With PET-OMat-S (machine-learned potential), we obtain for trigonal GaIn2NSb2 (P3m1, #156) a unit cell volume (6 atoms) of 161.6 Å³.

Calculations on orthorhombic Br4I3Cl (Imm2, #44) with PET-OMAD-S+D3(BJ) (machine-learned potential) yield a conventional cell volume (Z = 2) of 493.5 Å³.

Calculations on tetragonal InPO4 (I-4, #82) with PBEsol yield a conventional cell volume of 206.4 Å³ and a number of atoms in the cell of 12.

Calculations on monoclinic Cd4S3Te (Cm, #8) with HSEsol+SOC yield a unit cell volume of 427.4 Å³ and a number of atoms in the cell of 16.

Calculations on trigonal Fe3Ti3CN5 (P3m1, #156) with PBEsol yield a unit cell volume (Z = 1) of 104.0 Å³.

With PET-OMat-S (machine-learned potential), we obtain for cubic ZnCo4Sc (F-43m, #216) a unit cell volume of 311.1 Å³ and a number of atoms in the cell of 24.

With r2SCAN, we obtain for BaAgF5 (C2/c) a cell volume of 427.6 Å³ and a number of atoms in the cell of 28.

Calculations on BSi2As (I-42d) with PET-OMAD-S (machine-learned potential) yield a unit cell volume of 257.3 Å³ and a number of atoms in the cell of 16.

With PET-OMat-S (machine-learned potential), we obtain for calcite-type NaNO3 a unit-cell volume (hexagonal axes, 30 atoms) of 391.4 Å³.

Calculations on α-Cd3As2 (I41/acd, #142) with optB86b-vdW yield a unit cell volume of 4146 Å³ and a number of atoms in the cell of 160.

Calculations on hexagonal CdGaZr4C2 (P-6m2, #187) with PET-MAD-S 1.6 (machine-learned potential) yield a unit-cell volume of 141.5 Å³ and a number of atoms in the cell of 8.

With LDA, we obtain for tetragonal SnZrPb2O6 (P4/mmm, #123) a unit cell volume (Z = 1) of 135.1 Å³.

With r2SCAN, we obtain for rhombohedral CdSiF6 (R-3, #148) a volume of the unit cell (hexagonal axes, 24 atoms) of 293.6 Å³.

With r2SCAN, we obtain for hexagonal Sn3Pt2NiMg3 (P-62m, #189) a conventional cell volume of 162.9 Å³, a number of atoms in the cell of 9 and a volume per atom of 18.10 Å³.

Calculations on Nb3W (Immm) with HSE06 yield a unit cell volume of 138.0 Å³, a number of formula units Z of 2 and a volume per atom of 17.25 Å³.

Calculations on tetragonal ZrAg2MgSe4 (I-4, #82) with CHGNet 0.3.0+D3(BJ) (machine-learned potential) yield a unit cell volume (16 atoms) of 433.6 Å³.